HSE06 run on HgCrNpO6 in C2/c finished: theoretical band-gap energy = 1.81 eV
r²SCAN run on Hf₃Cu₄Sn₄ in I4̄2m, no. 121 finished: theoretical band-gap energy = 0.00 eV
r²SCAN run on MgPb₃Sn₂Se₆ in P3m1, no. 156, -2% uniaxial strain along [11-20] (remark: doubtful: the gap is so narrow that the bands may be crossed or inverted) finished: theoretical band-gap energy = 0.02 eV
HSE06 run on GeSbSe in C2/m, no. 12 finished: theoretical band-gap energy = 0.54 eV